Ca-site Li in hexagonal Ca3SbBO3 (P6_3/mmc) (Wyckoff 4f, x = 1/3, y = 2/3, z = 0.61, chemical potentials most favourable to this defect) was studied in r2SCAN with HSE06 band edges (remark: further charges may be stable), where its formation energy with Fermi level at valence band top (charge 0) equals 0.78 eV and its formation energy with Fermi level at valence band top (charge -1) equals 1.64 eV.

Within r2SCAN+rVV10, KPbCuCl4 (P21/m) is found to have a volume of 25.1 Å³ per atom.

Within PET-OMat-S (machine-learned potential), trigonal CuPdAu2Ni2Sn4 (P3m1) (1/1 superlattice) is found to have a volume of 18.5 Å³ per atom.

Within r²SCAN, the (0001) surface plane of hexagonal LaGaAl (P6_3/mmc) is found to have a surface energy of 1.32 J/m².

Within r2SCAN+rVV10, BaAgP (P63/mmc) is found to have a shear modulus of 37.5 GPa, a Young's modulus of 92.7 GPa, a Poisson ratio of 0.24, a density of 5.95 g/cm³, a hydrostatic bulk modulus of 57.5 GPa and a universal anisotropy index of 0.17.

Within HSE, tetragonal CuPtB2 (I-4m2) (at a pressure of 4.5 GPa) is found to have a computed band gap of 0.00 eV.

Within r²SCAN, the (10-11) surface of YGa2 (P6/mmm) (ending in Ga over Y) is found to have a work function of 4.09 eV.

ZnHfN2 (P3m1) was studied in r²SCAN, where its distance to the next valence band equals 0.00 eV.

triclinic C18H26MgN8O10S2 (P-1) was studied in r2SCAN+rVV10, where its energy above hull equals 218 meV/atom, its cohesive energy equals 4.65 eV/atom and its density equals 1.58 g/cm³.

Within PBEsol+DMFT at 600 K with a fixed double counting, Co2AlGe (P-6m2) (double counting: fixed, bands: pbesol, kelvin: 600) is found to have a magnetic ions' share of the states at the poorer edge of the gap by DMFT, taken as 0 if there is no gap or a wide band sets it of 0.00 %.

orthorhombic BeC4O4·4H2O (Cmcm) was studied in r2SCAN+rVV10, where its volume equals 9.7 Å³ per atom.

LaYCuZn (P4mm) was studied in r²SCAN, where its wavelength (dip in reflectance) equals 550 nm and its reflectance (dip in reflectance) equals 50 %.

Within r²SCAN, FeNi4Pt3 (Immm) is found to have an electrons per atom (filled shells, Fe 3d) of 6.4, a band centre from the Fermi level (filled shells, Fe 3d) of -3.94 eV, an electrons per atom (filled shells, Ni 3d) of 8.8, a band centre from the Fermi level (filled shells, Ni 3d) of -2.15 eV, an electrons per atom (filled shells, Pt 5d) of 9.0 and a band centre from the Fermi level (filled shells, Pt 5d) of -3.96 eV.

Sr2ScInS5 (Cmc21) was studied in r²SCAN, where its elastic constant (C11) equals 112 GPa, its elastic constant (C12) equals 23.7 GPa, its elastic constant (C13) equals 28.7 GPa, its elastic constant (C22) equals 64.2 GPa, its elastic constant (C23) equals 34.5 GPa and its elastic constant (C33) equals 69.0 GPa.

rhombohedral HfOHI (R-3m) was studied in DFT-LDA, where its lowest optical phonon at the zone centre (negative if imaginary) equals 56.93 cm⁻¹.

Zr3Ru (P4/mmm) was studied in r²SCAN, where its shear modulus equals 59 GPa and its Young's modulus equals 152 GPa.